DFT results

According to r2SCAN meta-GGA, Sc4InSnN2 [P-6m2] has an elastic constant (C11) of 224 GPa, an elastic constant (C12) of 64.7 GPa, an elastic constant (C13) of 53.1 GPa, an elastic constant (C33) of 227 GPa and an elastic constant (C44) of 72.2 GPa.
At the r2SCAN meta-GGA level, Ag5In4 [P-1] shows an elastic constant (C11) of 91.6 GPa, an elastic constant (C12) of 64.1 GPa, an elastic constant (C13) of 59.9 GPa, an elastic constant (C22) of 111 GPa, an elastic constant (C23) of 65.6 GPa and an elastic constant (C33) of 71.4 GPa.
According to r2SCAN meta-GGA, SrPt2In2 [C2/m] has an elastic constant (C11) of 101 GPa, an elastic constant (C12) of 52.7 GPa, an elastic constant (C13) of 54.0 GPa, an elastic constant (C22) of 113 GPa, an elastic constant (C23) of 72.2 GPa and an elastic constant (C33) of 121 GPa.
At the r2SCAN meta-GGA level, Pb3(SeO3)2Cl2 [C2/c] shows an elastic constant (C11) of 77.7 GPa, an elastic constant (C12) of 31.9 GPa, an elastic constant (C13) of 17.9 GPa, an elastic constant (C22) of 64.2 GPa, an elastic constant (C23) of 11.5 GPa and an elastic constant (C33) of 46.5 GPa.